Crystal & Space group & Method & Result \\
\hline
YRhSn$_3$ & I4mm & r2SCAN & energy above the ground-state hull 171 meV atom⁻¹; cohesive energy of the solid 4.35 eV per atom; density of states at the Fermi energy 0.31 per eV per atom; band value of the electronic specific heat coefficient 3.65 mJ/(mol K²); ρ 7.48 g/cm^3; ΔE$_f$ with SOC -0.482 eV per atom \\
Cr$_2$Rh$_9$Pd & P4/mmm & r2SCAN & energy above the ground-state hull 17 meV atom⁻¹; cohesive energy of the solid 5.09 eV per atom; density of states at the Fermi energy 0.91 per eV per atom; band value of the electronic specific heat coefficient 25.7 mJ/(mol K²); ρ 11.48 g/cm^3 \\
YNi$_2$Cu$_{10}$ & Fmmm & r2SCAN & energy above the ground-state hull 27 meV atom⁻¹; cohesive energy of the solid 4.11 eV per atom; density of states at the Fermi energy 0.47 per eV per atom; band value of the electronic specific heat coefficient 14.4 mJ/(mol K²); ρ 8.48 g/cm^3 \\
Y$_3$SbP$_2$ & P$\bar{3}$m1 & r2SCAN & energy above the ground-state hull 33 meV atom⁻¹; cohesive energy of the solid 5.29 eV per atom; density of states at the Fermi energy 0.16 per eV per atom; band value of the electronic specific heat coefficient 2.28 mJ/(mol K²); ρ 4.98 g/cm^3; ΔE$_f$ with SOC -1.684 eV per atom \\
Mg$_3$Ag$_4$Zn$_4$ & I4/mmm & r2SCAN & energy above the ground-state hull 42 meV atom⁻¹; cohesive energy of the solid 2.15 eV per atom; density of states at the Fermi energy 0.24 per eV per atom; band value of the electronic specific heat coefficient 6.3 mJ/(mol K²); ρ 6.99 g/cm^3 \\
HfCoIn & Cmcm & r2SCAN & energy above the ground-state hull 69 meV atom⁻¹; cohesive energy of the solid 4.76 eV per atom; density of states at the Fermi energy 0.38 per eV per atom; band value of the electronic specific heat coefficient 2.67 mJ/(mol K²); ρ 10.67 g/cm^3; ΔE$_f$ with SOC -0.270 eV per atom \\
ScAl$_2$Si & I4/mmm & r2SCAN & energy above the ground-state hull 72 meV atom⁻¹; cohesive energy of the solid 4.37 eV per atom; density of states at the Fermi energy 0.27 per eV per atom; band value of the electronic specific heat coefficient 2.52 mJ/(mol K²); ρ 3.17 g/cm^3 \\
Ti$_5$CSb$_3$ & P6$_3$/mcm & r2SCAN & energy above the ground-state hull 22 meV atom⁻¹; cohesive energy of the solid 4.96 eV per atom; density of states at the Fermi energy 0.84 per eV per atom; band value of the electronic specific heat coefficient 17.82 mJ/(mol K²); ρ 6.76 g/cm^3; ΔE$_f$ with SOC -0.661 eV per atom \\
Pt$_{12}$AgSb$_3$ & P4/mmm & r2SCAN & energy above the ground-state hull 66 meV atom⁻¹; cohesive energy of the solid 5.06 eV per atom; density of states at the Fermi energy 0.39 per eV per atom; band value of the electronic specific heat coefficient 14.7 mJ/(mol K²); ρ 17.77 g/cm^3; ΔE$_f$ with SOC -0.104 eV per atom \\
VMo$_2$Cr$_3$ & Cmmm & r2SCAN & energy above the ground-state hull 153 meV atom⁻¹; cohesive energy of the solid 4.31 eV per atom; density of states at the Fermi energy 0.39 per eV per atom; band value of the electronic specific heat coefficient 5.52 mJ/(mol K²); ρ 8.26 g/cm^3 \\
Ca$_2$Pd$_3$Pt & R$\bar{3}$m & r2SCAN & energy above the ground-state hull 0.0 meV atom⁻¹; cohesive energy of the solid 4.49 eV per atom; density of states at the Fermi energy 0.58 per eV per atom; band value of the electronic specific heat coefficient 8.28 mJ/(mol K²); ρ 8.78 g/cm^3; ΔE$_f$ with SOC -0.786 eV per atom \\
Sc$_4$SnSiN & Cmcm & r2SCAN & energy above the ground-state hull 76 meV atom⁻¹; cohesive energy of the solid 5.23 eV per atom; density of states at the Fermi energy 0.75 per eV per atom; band value of the electronic specific heat coefficient 12.39 mJ/(mol K²); ρ 4.20 g/cm^3; ΔE$_f$ with SOC -1.113 eV per atom \\